We ran r2SCAN+rVV10 and HSE06 on Ni(N2H4)3(NO3)2 (P-3c1) and found that its static k value is 5.3.
We ran DFT (r2SCAN) on Li2CeN2 (P-3m1) and found that its static k value is 28.1.
When zinc-blende BP (F-43m) is calculated with r2SCAN+D3(BJ)-ATM, the static k value is 8.8. Experimentally, it has a static permittivity of 11 (zincblende, 300 K).
When Cs2Ba2(CO3)3 (I213) is calculated with DFT (r2SCAN), the static k value is 7.9.
We ran r2SCAN and r2SCAN+rVV10 on RbAgHfTe3 (P21/m) and found that its static k value is 16.4.
When Cs4OF2 (Cmmm) is calculated with r2SCAN+rVV10, the static k value is 8.4.
When Rb2SiH6 (Fm-3m) is calculated with DFT-PBEsol, the static k value is 5.9.
We ran DFT-PBEsol on Na2PbCdCl6 (R3) ([1-100] axis strained uniaxially by +0.5%) and found that its static k value is 10.4.
We ran DFT (r2SCAN) on K2Pb2Ge2O7 (P-3) and found that its static k value is 10.9.
We ran DFT-PBEsol on ordered Cd0.6Zn0.4Te (I-4m2) (remark: doubtful) and found that its static k value is 12.1.
When La3Gd5O12 (I2_12_12_1) is calculated with r2SCAN and HSE06, the static k value is 15.9.
When WO3 (P2_1/c) is calculated with r2SCAN+U, the static k value is 58.7. Measurements on WO3 (monoclinic, P21/c) find a static permittivity of 1000 (298 K, approximate value).
When La2Hf2O7 (Cmc2_1) is calculated with DFT (r2SCAN), the static k value is 32.8. In the lab, La2Hf2O7 (amorphous) shows a static permittivity of 18 (approximate, MBD film on Si).
We ran r2SCAN+D3(BJ) on cubic YOH (F-43m) and found that its static k value is 14.4.
We ran r2SCAN+rVV10 on LaBi3Te6 (R3m) and found that its static k value is 54.8.
We ran DFT (r2SCAN) on La4Ti3O12 (R-3) and found that its static k value is 58.6.
When LiHfPtAl (F-43m) is calculated with DFT-PBEsol, the static k value is 24.4.
When Li2SeO4·H2O (P2_1) is calculated with DFT (r2SCAN), the static k value is 4.8.
When LuRhO3 perovskite is calculated with DFT (r2SCAN), the static k value is 17.8.
When Ca3AsCl3 (Pm-3m) is calculated with r2SCAN and r2SCAN+rVV10, the static k value is 9.3.
We ran r2SCAN and r2SCAN+rVV10 on CuSbS3 (R-3) and found that its static k value is 15.7.
When NdSF (P4/nmm) is calculated with DFT (r2SCAN), the static k value is 14.9.
We ran r2SCAN+U and HSE06 on trirutile NiSb2O6 and found that its static k value is 9.9.
When CuSnF6 (P-1) is calculated with r2SCAN and HSE06, the static k value is 5.3.